DFT results

Within r2SCAN+rVV10, Ag₂Zn(CO₃)₂ [R-3] is found to have a magnetic moment of 0.00 μB per atom.
GdNi₂Ga₃ [P6/mmm] was studied in r2SCAN meta-GGA, where its magnetic moment equals 0.00 μB per atom.
Sc4Mg3Zn [P4/mmm] was studied in DFT (PBEsol), where its magnetic moment equals 0.00 μB per atom.
Within r2SCAN+rVV10, Ag₂HfCl₆ [P-31m] is found to have a magnetic moment of 0.00 μB per atom.
RbAgMnCl₅ [C2/c] was studied in r2SCAN+U+rVV10, where its magnetic moment equals 0.00 μB per atom.
ZnAl₄As₄Se [R3m] was studied in r2SCAN+rVV10, where its magnetic moment equals 0.00 μB per atom.
Zn3CoTaN4 [P21/c] was studied in r2SCAN meta-GGA, where its magnetic moment equals 0.00 μB per atom.
Ag₇FeF₁₂ [R-3] was studied in r2SCAN+U, where its magnetic moment equals 0.15 μB per atom.